DFT results

1. monoclinic CdHClF2 (P21/m, no. 11): r2SCAN + SOC spin splitting of the valence band 0.00 meV, valence-band spin-splitting coefficient α 0.00 eV Å, energy separation of the spin-split conduction bands 0.00 meV, spin-splitting parameter α of the conduction band 0.00 eV Å
2. triclinic C10H20N4O3 (P-1, no. 2): r2SCAN + SOC spin splitting of the valence band 0.00 meV, valence-band spin-splitting coefficient α 0.00 eV Å, energy separation of the spin-split conduction bands 0.00 meV, spin-splitting parameter α of the conduction band 0.00 eV Å
3. trigonal CsNaTiBr6 (P312, no. 149): r2SCAN + SOC spin splitting of the valence band 1 meV, energy separation of the spin-split conduction bands 0.00 meV
4. triclinic KAu(IO3)4 (P1, no. 1): r2SCAN + SOC spin splitting of the valence band 69 meV, energy separation of the spin-split conduction bands 57 meV, spin-splitting parameter α of the conduction band 0.25 eV Å
5. orthorhombic BaHgSnS4 (Pnn2, no. 34): r2SCAN + SOC spin splitting of the valence band 0.00 meV, energy separation of the spin-split conduction bands 0.00 meV
6. monoclinic NaLiCeSe3 (P21/m, no. 11): r2SCAN + SOC spin splitting of the valence band 0.00 meV, valence-band spin-splitting coefficient α 0.00 eV Å, energy separation of the spin-split conduction bands 0.00 meV, spin-splitting parameter α of the conduction band 0.00 eV Å
7. tetragonal TlYV2O8 (I-4m2, no. 119): r2SCAN + SOC spin splitting of the valence band 0.00 meV, energy separation of the spin-split conduction bands 0.00 meV
8. monoclinic AgCO2 (P21/c, no. 14): r2SCAN + SOC spin splitting of the valence band 0.00 meV, valence-band spin-splitting coefficient α 0.00 eV Å, energy separation of the spin-split conduction bands 0.00 meV, spin-splitting parameter α of the conduction band 0.00 eV Å
9. monoclinic RbK2PaS4 (P2/m, no. 10): r2SCAN + SOC spin splitting of the valence band 0.00 meV, valence-band spin-splitting coefficient α 0.00 eV Å, energy separation of the spin-split conduction bands 0.00 meV, spin-splitting parameter α of the conduction band 0.00 eV Å
10. trigonal RbAgPtCl6 (P312, no. 149): r2SCAN + SOC spin splitting of the valence band 5 meV, energy separation of the spin-split conduction bands 4 meV
11. monoclinic SbNSe (P21/c, no. 14): r2SCAN + SOC spin splitting of the valence band 0.00 meV, valence-band spin-splitting coefficient α 0.00 eV Å, energy separation of the spin-split conduction bands 0.00 meV, spin-splitting parameter α of the conduction band 0.00 eV Å
12. rhombohedral AcInTe2 (R-3m, no. 166): r2SCAN + SOC spin splitting of the valence band 0.00 meV, valence-band spin-splitting coefficient α 0.00 eV Å, energy separation of the spin-split conduction bands 0.00 meV, spin-splitting parameter α of the conduction band 0.00 eV Å
13. rhombohedral PtO2 (R-3m, no. 166): r2SCAN + SOC spin splitting of the valence band 0.00 meV, valence-band spin-splitting coefficient α 0.00 eV Å, energy separation of the spin-split conduction bands 0.00 meV, spin-splitting parameter α of the conduction band 0.00 eV Å
14. orthorhombic NaCdZn2F7 (Imma, no. 74): r2SCAN + SOC spin splitting of the valence band 0.00 meV, valence-band spin-splitting coefficient α 0.00 eV Å, energy separation of the spin-split conduction bands 0.00 meV, spin-splitting parameter α of the conduction band 0.00 eV Å
15. monoclinic CaCdI4 (C2/m, no. 12): r2SCAN + SOC spin splitting of the valence band 0.00 meV, valence-band spin-splitting coefficient α 0.00 eV Å, energy separation of the spin-split conduction bands 0.00 meV, spin-splitting parameter α of the conduction band 0.00 eV Å
16. monoclinic SrSn2GeBr8 (P2/m, no. 10): r2SCAN + SOC spin splitting of the valence band 0.00 meV, valence-band spin-splitting coefficient α 0.00 eV Å, energy separation of the spin-split conduction bands 0.00 meV, spin-splitting parameter α of the conduction band 0.00 eV Å
17. YCu2ScO4 (P-3m1): r2SCAN + SOC spin splitting of the valence band 0.00 meV, valence-band spin-splitting coefficient α 0.00 eV Å, energy separation of the spin-split conduction bands 0.00 meV, spin-splitting parameter α of the conduction band 0.00 eV Å
18. triclinic C9H9BrCuN5 (P-1, no. 2): r2SCAN + SOC spin splitting of the valence band 0.00 meV, valence-band spin-splitting coefficient α 0.00 eV Å, energy separation of the spin-split conduction bands 0.00 meV, spin-splitting parameter α of the conduction band 0.00 eV Å
19. tetragonal CaPb2Cl6 (P42/mnm, no. 136): r2SCAN + SOC spin splitting of the valence band 0.00 meV, valence-band spin-splitting coefficient α 0.00 eV Å, energy separation of the spin-split conduction bands 0.00 meV, spin-splitting parameter α of the conduction band 0.00 eV Å
20. Hg7P4Br6 (P21/c): r2SCAN + SOC spin splitting of the valence band 0.00 meV, valence-band spin-splitting coefficient α 0.00 eV Å, energy separation of the spin-split conduction bands 0.00 meV, spin-splitting parameter α of the conduction band 0.00 eV Å
21. trigonal K6OTe2 (P-3m1, no. 164): r2SCAN + SOC spin splitting of the valence band 0.00 meV, valence-band spin-splitting coefficient α 0.00 eV Å, energy separation of the spin-split conduction bands 0.00 meV, spin-splitting parameter α of the conduction band 0.00 eV Å
22. orthorhombic BaGaO(BO3) (Pccn, no. 56): r2SCAN + SOC spin splitting of the valence band 0.00 meV, valence-band spin-splitting coefficient α 0.00 eV Å, energy separation of the spin-split conduction bands 0.00 meV, spin-splitting parameter α of the conduction band 0.00 eV Å
23. rhombohedral AgScS2 (R3m, no. 160): r2SCAN + SOC spin splitting of the valence band 39 meV, energy separation of the spin-split conduction bands 1 meV
24. tetragonal Na2BeGeS4 (I-4, no. 82): r2SCAN + SOC spin splitting of the valence band 0.00 meV, energy separation of the spin-split conduction bands 0.00 meV
25. orthorhombic SeS (P212121, no. 19): r2SCAN + SOC spin splitting of the valence band 11 meV, energy separation of the spin-split conduction bands 8 meV, spin-splitting parameter α of the conduction band 0.10 eV Å
26. eulytine (Bi4Si3O12): r2SCAN + SOC spin splitting of the valence band 0.00 meV, energy separation of the spin-split conduction bands 39 meV
27. C12H10N2O (Pc): r2SCAN + SOC spin splitting of the valence band 0.00 meV, energy separation of the spin-split conduction bands 0.00 meV
28. triclinic C16H17N3O2 (P-1, no. 2): r2SCAN + SOC spin splitting of the valence band 0.00 meV, valence-band spin-splitting coefficient α 0.00 eV Å, energy separation of the spin-split conduction bands 0.00 meV, spin-splitting parameter α of the conduction band 0.00 eV Å
29. trigonal Mg2Ga2Se4S (P-3m1, no. 164): r2SCAN + SOC spin splitting of the valence band 0.00 meV, valence-band spin-splitting coefficient α 0.00 eV Å, energy separation of the spin-split conduction bands 0.00 meV, spin-splitting parameter α of the conduction band 0.00 eV Å
30. monoclinic YSe3 (C2, no. 5): r2SCAN + SOC spin splitting of the valence band 64 meV, energy separation of the spin-split conduction bands 0.00 meV, spin-splitting parameter α of the conduction band 0.08 eV Å
31. monoclinic ordered Ba0.5Sr0.5HF3 (C2/c, no. 15): r2SCAN + SOC spin splitting of the valence band 0.00 meV, valence-band spin-splitting coefficient α 0.00 eV Å, energy separation of the spin-split conduction bands 0.00 meV, spin-splitting parameter α of the conduction band 0.00 eV Å
32. monoclinic Rb2CaSn2S4 (C2/m, no. 12): r2SCAN + SOC spin splitting of the valence band 0.00 meV, valence-band spin-splitting coefficient α 0.00 eV Å, energy separation of the spin-split conduction bands 0.00 meV, spin-splitting parameter α of the conduction band 0.00 eV Å